DFT results

Task: estimate the DFT (r2SCAN) result for BaAu2SnSe4 (barium gold tin selenide) in P-42_1c, tetragonal.
Answer: net magnetic moment 0.00 μB per formula unit